Simulation summary

formula	space group	case	functional	result
YSb2O4Cl	P4/mmm, #123	-	r²SCAN	hydrogenic donor ionization energy E_D 3.30 meV; orbit radius of a donor electron in the hydrogenic model 56.6 Å; static permittivity ε_s in the screened Coulomb potential of a point charge 39.6
intermetallic WNb2	P-3m1, #164	on the lattice of WMo2	GGA-PBEsol	intrinsic resistivity at 300 K 6 μΩ·cm
ordered Ga0.125Al0.875N	Pmm2, #25	-	GGA-PBEsol	theoretical bandgap 3.1 eV
delafossite copper indium oxide	-	-	r²SCAN	theoretical minimum direct energy gap 1.225 eV